Simulation summary

| compound | space group | case | method | remark | result |
|---|---|---|---|---|---|
| Pb2In2BaSb2 | R-3m | (01-12)-oriented surface | r2SCAN | - | surface energy per unit area 0.34 J/m² |
| monoclinic Cu2SiS3 | - | -1.5% biaxial strain in the (001) plane | r2SCAN | doubtful | average electron effective mass 0.30 mₑ |
| V6BaS8 | R-3 | - | r2SCAN + spin-orbit coupling | - | V orbital moment for magnetization along the c axis -0.023 μB; vanadium orbital moment m_orb for S ∥ a -0.022 μB |
| C19H13N | P-1 | - | r2SCAN+rVV10 | - | theoretical E_gap 2.62 eV |
| InCdPS | R3m | (01-18)-oriented surface, terminated by InCdPS over InCdPS, from the bulk band edges | HSE06 | - | surface electron affinity χ 4.25 eV |
| Nb2Ba3O7 | Cmmm | - | r2SCAN+rVV10 | - | λ_dip (reflectance) 540 nm; R_min at the reflectivity dip 2 % |
| SrYCuTeS2 | Cmcm | holes | HSE06 + spin-orbit coupling | - | Seebeck coefficient S at T = 600 K and doping concentration 1e+18 cm⁻³ 583 μV/K; Seebeck coefficient S at T = 600 K and doping concentration 1e+19 cm⁻³ 385 μV/K; Seebeck coefficient S at T = 600 K and doping concentration 1e+20 cm⁻³ 189 μV/K; Seebeck coefficient S at T = 600 K and doping concentration 1e+21 cm⁻³ 38 μV/K |
| V2MgO2F6 | P1 | - | r2SCAN+U | without LO-TO splitting | ω_max(Γ) 933 1/cm |
| Rh4MgCu2S8 | R-3m | electrons in the conduction band | r2SCAN + spin-orbit coupling | The undoped crystal's own electrons and holes change the coefficient by 10 μV/K or more up to 10¹⁸ per cm³ at 300 K, up to 10¹⁹ at 600 K and up to 10²⁰ at 900 K, and the second set's often at heavier doping and lower temperature too. Those values hang on the gap, and on giving electrons and holes the same relaxation time. r2SCAN usually makes a gap too narrow. HSE06 gives these bands a gap of 0.98 eV | peak τ-scaled power factor σS²/τ at room temperature 11 ×10¹⁰ W/(m K² s); peak τ-scaled power factor σS²/τ at 600 K 28 ×10¹⁰ W/(m K² s); peak τ-scaled power factor σS²/τ at 900 K 42 ×10¹⁰ W/(m K² s) |
| NiLa4Br5 | Immm | - | r2SCAN+rVV10 | - | spin polarization at EF 12 % |
| NbW4V5 | P4/mmm | on the lattice of NbW4Mo5 | WC | - | electronic density of states near the Fermi level (within about 0.2 eV) 1.129 states/eV per atom |
| RhCr4Ta5 | P4/mmm | - | r2SCAN | - | mean atomic volume 15.0 Å³/atom |
| NbTaAs2 | Imm2 | +2.4% biaxial strain in the (001) plane, other dimensions held | r2SCAN | without LO-TO splitting | ω_max(Γ) 246 1/cm |
| Sr4SbAsO | I4mm | antimony vacancy (V_Sb), in the growth that favours it most | r2SCAN+rVV10 with HSE06 band edges | - | defect formation energy at the valence band maximum (q = +2) -1.21 eV; defect formation energy at the valence band maximum (q = +1) -0.61 eV; defect formation energy at the valence band maximum (q = 0) 1.12 eV |
| CuNi12Mn3 | P4/mmm | - | r2SCAN | - | stiffness matrix element C11 267 GPa; stiffness matrix element C12 160 GPa; stiffness matrix element C13 158 GPa; stiffness matrix element C33 270 GPa; stiffness matrix element C44 141 GPa; stiffness matrix element C66 142 GPa |
| Zn2BeSTe2 | P63mc | - | PBEsol | - | ΔEf -0.49 eV per atom |